Calculated properties

Crystal, Symmetry, Theory, Result, measured
BaCdPF, P4/nmm, "self-consistent phonons (a learned potential corrected by r2SCAN, on DFT's structure as the potential relaxed it when warm)", "onset temperature of phonon stability (SCPH, ML potential corrected to r²SCAN) 0.0 K; static-limit frequency of the lowest-lying mode that doubles the unit cell, from SCPH at 300 K with a machine-learned potential corrected to the r2SCAN level 36 cm-1; static ω(Γ) of the lowest optical branch at T = 300 K (SCPH, ML potential corrected to r2SCAN) 55 cm-1; SCPH static frequency of the lowest Γ-point optical mode (if polar) at 300 K with an r2SCAN-corrected MLIP 55 cm-1; static ω_min in the supercell (SCPH, r2SCAN-corrected ML potential, T = 300 K) 36 cm-1; S_vib (300 K, SCPH, r2SCAN-corrected MLIP) 144.0 J/(mol K)", -
matlockite (PbClF), P4/nmm, "self-consistent phonons (a learned potential corrected by r2SCAN, on DFT's structure as the potential relaxed it when warm)", "onset temperature of phonon stability (SCPH, ML potential corrected to r²SCAN) 0.0 K; static-limit frequency of the lowest-lying mode that doubles the unit cell, from SCPH at 300 K with a machine-learned potential corrected to the r2SCAN level 22 cm-1; static ω(Γ) of the lowest optical branch at T = 300 K (SCPH, ML potential corrected to r2SCAN) 41 cm-1; static ω_min in the supercell (SCPH, r2SCAN-corrected ML potential, T = 300 K) 22 cm-1; S_vib (300 K, SCPH, r2SCAN-corrected MLIP) 117.9 J/(mol K); vibrational free energy at 300 K from SCPH with an r2SCAN-corrected potential -41.9 meV per atom", standard entropy 121.8 J/(mol K) (298 K)